Computed values

## Ba3GaO5 (space group #140)
r2SCAN meta-GGA results
net magnetization: 0.11 μ_B/atom